DFT results

compound & symmetry & method & ΔEf [eV/atom] \\
\hline
MgPd2Ga & Cmcm & DFT-r2SCAN & -0.7 \\